At the HSE06+D3 level, CuSiO3·H2O dioptase shows a unit-cell volume (hexagonal axes, 144 atoms) of 1407 Å³.
At the DFT-PBEsol level, Cd4SeS3 (Pm-3m) shows a cell volume V of 162.1 Å³, a number of formula units Z of 1 and a volume per atom of 20.26 Å³.
According to MEAM (force field), bcc lead has a unit-cell volume (2 atoms) of 55.39 Å³ and a volume per atom of 27.70 Å³.
At the DFT-PBE level, CsCaBr2Cl (Imma) shows a cell volume V (Z = 4) of 723.8 Å³.